DFT results

At the DFT (PBE) level, MoSi2-type OsAl₂ shows a total magnetic moment per formula unit of 0.00 μB.
According to vdW-DF3-opt2, cattierite (CoS₂) has a total magnetic moment per formula unit of 1.0 μB.
According to r2SCAN+U, Cu₂NiWO₅ (space group No. 5) has a total magnetic moment per formula unit of 0.00 μB.
At the DFT (r2SCAN) level, Ti7Ag4 (space group I4/mmm) shows a total magnetic moment per formula unit of 0.00 μB.